First-principles data

Q: What does HSE06 + SOC give for mobile electrons in In2O(PO4) (P-1)?
A: The thermopower S with 1e+18 carriers/cm³ at 900 K is -632 μV K⁻¹, the thermopower S with 1e+19 carriers/cm³ at 900 K is -434 μV K⁻¹, the thermopower S with 1e+20 carriers/cm³ at 900 K is -242 μV K⁻¹ and the thermopower S with 1e+21 carriers/cm³ at 900 K is -80 μV K⁻¹.

Task: estimate the r2SCAN + SOC result for mobile holes (h⁺) in Ba2YInSe5 (Cmc21).
Answer: thermopower S with 1e+18 carriers/cm³ at 900 K 674 μV K⁻¹, thermopower S with 1e+19 carriers/cm³ at 900 K 477 μV K⁻¹, thermopower S with 1e+20 carriers/cm³ at 900 K 284 μV K⁻¹ and thermopower S with 1e+21 carriers/cm³ at 900 K 116 μV K⁻¹

Task: estimate the HSE06 + SOC result for mobile electrons in TiSn3O8 (Immm).
Answer: thermopower S with 1e+18 carriers/cm³ at 900 K -700 μV K⁻¹, thermopower S with 1e+19 carriers/cm³ at 900 K -502 μV K⁻¹, thermopower S with 1e+20 carriers/cm³ at 900 K -307 μV K⁻¹ and thermopower S with 1e+21 carriers/cm³ at 900 K -134 μV K⁻¹

Task: estimate the HSE06 + SOC result for mobile electrons in rosiaite (PbSb2O6).
Answer: thermopower S with 1e+18 carriers/cm³ at 900 K -524 μV K⁻¹, thermopower S with 1e+19 carriers/cm³ at 900 K -328 μV K⁻¹ and thermopower S with 1e+20 carriers/cm³ at 900 K -149 μV K⁻¹

Task: estimate the HSE06 + SOC result for holes in InAlS3 (Cmc21).
Answer: thermopower S with 1e+18 carriers/cm³ at 900 K 750 μV K⁻¹, thermopower S with 1e+19 carriers/cm³ at 900 K 552 μV K⁻¹, thermopower S with 1e+20 carriers/cm³ at 900 K 355 μV K⁻¹ and thermopower S with 1e+21 carriers/cm³ at 900 K 168 μV K⁻¹

Q: What does r2SCAN + SOC give for holes in AuO (C2/c) (remark: The undoped crystal's own electrons and holes change the coefficient by 10 μV/K or more up to 10²⁰ per cm³ at 300 K, up to 10²¹ at 600 K and up to 10²¹ at 900 K, and the second set's often at heavier doping and lower temperature too. Those values, of which some even have their sign reversed, hang on the overlap, and on giving electrons and holes the same relaxation time. r2SCAN can close a real gap. HSE06 gives these bands a gap of 0.08 eV)?
A: The thermopower S with 1e+18 carriers/cm³ at 900 K is -5 μV K⁻¹, the thermopower S with 1e+19 carriers/cm³ at 900 K is -5 μV K⁻¹, the thermopower S with 1e+20 carriers/cm³ at 900 K is 0 μV K⁻¹ and the thermopower S with 1e+21 carriers/cm³ at 900 K is 40 μV K⁻¹.

Q: What does HSE06 + SOC give for mobile electrons in augelite (Al2(PO4)(OH)3)?
A: The thermopower S with 1e+18 carriers/cm³ at 900 K is -543 μV K⁻¹, the thermopower S with 1e+19 carriers/cm³ at 900 K is -346 μV K⁻¹ and the thermopower S with 1e+20 carriers/cm³ at 900 K is -163 μV K⁻¹.

Q: What does HSE06 + SOC give for mobile holes (h⁺) in RbTl(SO4)2 (R32)?
A: The thermopower S with 1e+18 carriers/cm³ at 900 K is 830 μV K⁻¹, the thermopower S with 1e+19 carriers/cm³ at 900 K is 632 μV K⁻¹, the thermopower S with 1e+20 carriers/cm³ at 900 K is 434 μV K⁻¹ and the thermopower S with 1e+21 carriers/cm³ at 900 K is 239 μV K⁻¹.

Task: estimate the HSE06 + SOC result for electrons in SrBiO2Cl (Cmcm).
Answer: thermopower S with 1e+18 carriers/cm³ at 900 K -728 μV K⁻¹, thermopower S with 1e+19 carriers/cm³ at 900 K -529 μV K⁻¹, thermopower S with 1e+20 carriers/cm³ at 900 K -331 μV K⁻¹ and thermopower S with 1e+21 carriers/cm³ at 900 K -136 μV K⁻¹

Q: What does HSE06 + SOC give for mobile holes (h⁺) in ordered CdSnSb1.5As0.5 (C2)?
A: The thermopower S with 1e+18 carriers/cm³ at 900 K is -52 μV K⁻¹, the thermopower S with 1e+19 carriers/cm³ at 900 K is 120 μV K⁻¹, the thermopower S with 1e+20 carriers/cm³ at 900 K is 180 μV K⁻¹ and the thermopower S with 1e+21 carriers/cm³ at 900 K is 77 μV K⁻¹.

Task: estimate the r2SCAN + SOC result for mobile holes (h⁺) in Ba4BiSbO (I4mm) (remark: The undoped crystal's own electrons and holes change the coefficient by 10 μV/K or more up to 10¹⁹ per cm³ at 900 K, and the second set's often at heavier doping and lower temperature too. Those values hang on the gap, and on giving electrons and holes the same relaxation time. r2SCAN usually makes a gap too narrow. HSE06 gives these bands a gap of 0.70 eV).
Answer: thermopower S with 1e+18 carriers/cm³ at 900 K 151 μV K⁻¹, thermopower S with 1e+19 carriers/cm³ at 900 K 317 μV K⁻¹, thermopower S with 1e+20 carriers/cm³ at 900 K 157 μV K⁻¹ and thermopower S with 1e+21 carriers/cm³ at 900 K 76 μV K⁻¹

Task: estimate the r2SCAN + SOC result for mobile holes (h⁺) in LiAg3O2 (Ibam) (remark: The undoped crystal's own electrons and holes change the coefficient by 10 μV/K or more up to 10¹⁸ per cm³ at 900 K, and the second set's often at heavier doping and lower temperature too. Those values hang on the gap, and on giving electrons and holes the same relaxation time. r2SCAN usually makes a gap too narrow. HSE06 gives these bands a gap of 1.83 eV).
Answer: thermopower S with 1e+18 carriers/cm³ at 900 K 504 μV K⁻¹, thermopower S with 1e+19 carriers/cm³ at 900 K 528 μV K⁻¹, thermopower S with 1e+20 carriers/cm³ at 900 K 339 μV K⁻¹ and thermopower S with 1e+21 carriers/cm³ at 900 K 176 μV K⁻¹

Q: What does HSE06 + SOC give for mobile holes (h⁺) in In5S5Br (Pmn21)?
A: The thermopower S with 1e+18 carriers/cm³ at 900 K is 623 μV K⁻¹, the thermopower S with 1e+19 carriers/cm³ at 900 K is 425 μV K⁻¹, the thermopower S with 1e+20 carriers/cm³ at 900 K is 229 μV K⁻¹ and the thermopower S with 1e+21 carriers/cm³ at 900 K is 59 μV K⁻¹.

Q: What does r2SCAN + SOC give for mobile holes (h⁺) in Ba2CaPd3O6 (Fmmm)?
A: The thermopower S with 1e+18 carriers/cm³ at 900 K is 753 μV K⁻¹, the thermopower S with 1e+19 carriers/cm³ at 900 K is 560 μV K⁻¹, the thermopower S with 1e+20 carriers/cm³ at 900 K is 361 μV K⁻¹ and the thermopower S with 1e+21 carriers/cm³ at 900 K is 157 μV K⁻¹.

Task: estimate the r2SCAN + SOC result for electrons in Y2Ti2O5Se2 (I4/mmm) (remark: The undoped crystal's own electrons and holes change the coefficient by 10 μV/K or more up to 10¹⁹ per cm³ at 600 K and up to 10²⁰ at 900 K, and the second set's often at heavier doping and lower temperature too. Those values hang on the gap, and on giving electrons and holes the same relaxation time. r2SCAN usually makes a gap too narrow. HSE06 gives these bands a gap of 1.13 eV).
Answer: thermopower S with 1e+18 carriers/cm³ at 900 K -83 μV K⁻¹, thermopower S with 1e+19 carriers/cm³ at 900 K -160 μV K⁻¹, thermopower S with 1e+20 carriers/cm³ at 900 K -256 μV K⁻¹ and thermopower S with 1e+21 carriers/cm³ at 900 K -88 μV K⁻¹

Task: estimate the HSE06 + SOC result for mobile holes (h⁺) in La3MgAlS7 (P63).
Answer: thermopower S with 1e+18 carriers/cm³ at 900 K 700 μV K⁻¹, thermopower S with 1e+19 carriers/cm³ at 900 K 502 μV K⁻¹, thermopower S with 1e+20 carriers/cm³ at 900 K 308 μV K⁻¹ and thermopower S with 1e+21 carriers/cm³ at 900 K 130 μV K⁻¹

Q: What does HSE06 + SOC give for mobile electrons in Ca2NF (Fd-3m)?
A: The thermopower S with 1e+18 carriers/cm³ at 900 K is -537 μV K⁻¹, the thermopower S with 1e+19 carriers/cm³ at 900 K is -340 μV K⁻¹ and the thermopower S with 1e+20 carriers/cm³ at 900 K is -161 μV K⁻¹.

Task: estimate the r2SCAN + SOC result for mobile holes (h⁺) in CaRu2As2 (I4/mmm) (remark: The undoped crystal's own electrons and holes change the coefficient by 10 μV/K or more up to 10²¹ per cm³ at 300 K, up to 10²¹ at 600 K and up to 10²¹ at 900 K, and the second set's often at heavier doping and lower temperature too. Those values, of which some even have their sign reversed, hang on the overlap, and on giving electrons and holes the same relaxation time. r2SCAN can close a real gap. HSE06 gives these bands no gap).
Answer: thermopower S with 1e+18 carriers/cm³ at 900 K -4 μV K⁻¹, thermopower S with 1e+19 carriers/cm³ at 900 K -4 μV K⁻¹, thermopower S with 1e+20 carriers/cm³ at 900 K -4 μV K⁻¹ and thermopower S with 1e+21 carriers/cm³ at 900 K -4 μV K⁻¹

Q: What does r2SCAN + SOC give for mobile electrons in LiBaZr2F11 (I4/m) (remark: The electrons are so heavy that they may hop rather than move in bands, which the calculation assumes)?
A: The thermopower S with 1e+18 carriers/cm³ at 900 K is -891 μV K⁻¹, the thermopower S with 1e+19 carriers/cm³ at 900 K is -692 μV K⁻¹, the thermopower S with 1e+20 carriers/cm³ at 900 K is -494 μV K⁻¹ and the thermopower S with 1e+21 carriers/cm³ at 900 K is -298 μV K⁻¹.

Task: estimate the r2SCAN + SOC result for electrons in Ca3In2P4 (Pnnm).
Answer: thermopower S with 1e+18 carriers/cm³ at 900 K -614 μV K⁻¹, thermopower S with 1e+19 carriers/cm³ at 900 K -420 μV K⁻¹, thermopower S with 1e+20 carriers/cm³ at 900 K -227 μV K⁻¹ and thermopower S with 1e+21 carriers/cm³ at 900 K -72 μV K⁻¹

Q: What does HSE06 + SOC give for mobile electrons in Na4TeO5 (P-1)?
A: The thermopower S with 1e+18 carriers/cm³ at 900 K is -536 μV K⁻¹, the thermopower S with 1e+19 carriers/cm³ at 900 K is -339 μV K⁻¹ and the thermopower S with 1e+20 carriers/cm³ at 900 K is -158 μV K⁻¹.

Task: estimate the HSE06 + SOC result for holes in La5GaTe8 (I-4).
Answer: thermopower S with 1e+18 carriers/cm³ at 900 K 681 μV K⁻¹, thermopower S with 1e+19 carriers/cm³ at 900 K 484 μV K⁻¹, thermopower S with 1e+20 carriers/cm³ at 900 K 287 μV K⁻¹ and thermopower S with 1e+21 carriers/cm³ at 900 K 95 μV K⁻¹

Q: What does r2SCAN + SOC give for mobile holes (h⁺) in Hf2ZrNiPd3As4 (Pm) (remark: The undoped crystal's own electrons and holes change the coefficient by 10 μV/K or more up to 10²⁰ per cm³ at 300 K, up to 10²¹ at 600 K and up to 10²¹ at 900 K, and the second set's often at heavier doping and lower temperature too. Those values, of which some even have their sign reversed, hang on the overlap, and on giving electrons and holes the same relaxation time. r2SCAN can close a real gap. HSE06 gives these bands no gap)?
A: The thermopower S with 1e+18 carriers/cm³ at 900 K is 1 μV K⁻¹, the thermopower S with 1e+19 carriers/cm³ at 900 K is 2 μV K⁻¹, the thermopower S with 1e+20 carriers/cm³ at 900 K is 7 μV K⁻¹ and the thermopower S with 1e+21 carriers/cm³ at 900 K is 37 μV K⁻¹.

Q: What does HSE06 + SOC give for mobile electrons in MgSO4·H2O (C2/c)?
A: The thermopower S with 1e+18 carriers/cm³ at 900 K is -548 μV K⁻¹, the thermopower S with 1e+19 carriers/cm³ at 900 K is -352 μV K⁻¹ and the thermopower S with 1e+20 carriers/cm³ at 900 K is -167 μV K⁻¹.

Task: estimate the HSE06 + SOC result for mobile electrons in NaGaCl4 (P212121).
Answer: thermopower S with 1e+18 carriers/cm³ at 900 K -553 μV K⁻¹, thermopower S with 1e+19 carriers/cm³ at 900 K -356 μV K⁻¹ and thermopower S with 1e+20 carriers/cm³ at 900 K -172 μV K⁻¹

Task: estimate the HSE06 + SOC result for mobile electrons in AlPS4 (P222).
Answer: thermopower S with 1e+18 carriers/cm³ at 900 K -763 μV K⁻¹, thermopower S with 1e+19 carriers/cm³ at 900 K -565 μV K⁻¹, thermopower S with 1e+20 carriers/cm³ at 900 K -366 μV K⁻¹ and thermopower S with 1e+21 carriers/cm³ at 900 K -167 μV K⁻¹

Q: What does r2SCAN + SOC give for mobile electrons in ZrIrBi (F-43m) (remark: The undoped crystal's own electrons and holes change the coefficient by 10 μV/K or more up to 10¹⁸ per cm³ at 600 K and up to 10¹⁹ at 900 K, and the second set's often at heavier doping and lower temperature too. Those values hang on the gap, and on giving electrons and holes the same relaxation time. HSE06 gives these bands a gap of 0.77 eV)?
A: The thermopower S with 1e+18 carriers/cm³ at 900 K is -168 μV K⁻¹, the thermopower S with 1e+19 carriers/cm³ at 900 K is -185 μV K⁻¹ and the thermopower S with 1e+20 carriers/cm³ at 900 K is -90 μV K⁻¹.

Task: estimate the HSE06 + SOC result for electrons in corundum-type In2O3 (R-3c).
Answer: thermopower S with 1e+18 carriers/cm³ at 900 K -436 μV K⁻¹, thermopower S with 1e+19 carriers/cm³ at 900 K -243 μV K⁻¹ and thermopower S with 1e+20 carriers/cm³ at 900 K -88 μV K⁻¹

Task: estimate the HSE06 + SOC result for mobile electrons in RbGaH2AsO4F3 (C2/c).
Answer: thermopower S with 1e+18 carriers/cm³ at 900 K -555 μV K⁻¹, thermopower S with 1e+19 carriers/cm³ at 900 K -358 μV K⁻¹ and thermopower S with 1e+20 carriers/cm³ at 900 K -173 μV K⁻¹

Q: What does HSE06 + SOC give for electrons in Ga2SnSe4 (Cccm)?
A: The thermopower S with 1e+18 carriers/cm³ at 900 K is -698 μV K⁻¹, the thermopower S with 1e+19 carriers/cm³ at 900 K is -500 μV K⁻¹, the thermopower S with 1e+20 carriers/cm³ at 900 K is -306 μV K⁻¹ and the thermopower S with 1e+21 carriers/cm³ at 900 K is -132 μV K⁻¹.

Task: estimate the HSE06 + SOC result for holes in Rb3ScF6 (Fm-3m) (remark: The holes are so heavy that they may hop rather than move in bands, which the calculation assumes).
Answer: thermopower S with 1e+18 carriers/cm³ at 900 K 976 μV K⁻¹, thermopower S with 1e+19 carriers/cm³ at 900 K 777 μV K⁻¹, thermopower S with 1e+20 carriers/cm³ at 900 K 579 μV K⁻¹ and thermopower S with 1e+21 carriers/cm³ at 900 K 381 μV K⁻¹

Q: What does r2SCAN + SOC give for electrons in Sc6WO12 (R-3) (remark: The electrons are so heavy that they may hop rather than move in bands, which the calculation assumes)?
A: The thermopower S with 1e+18 carriers/cm³ at 900 K is -814 μV K⁻¹, the thermopower S with 1e+19 carriers/cm³ at 900 K is -616 μV K⁻¹, the thermopower S with 1e+20 carriers/cm³ at 900 K is -417 μV K⁻¹ and the thermopower S with 1e+21 carriers/cm³ at 900 K is -216 μV K⁻¹.